First-principles data

Q: What does DFT (PBEsol) give for rhombohedral Ag3LuBr6 (R3, No. 146)?
A: The E_form is -1.00 eV/atom.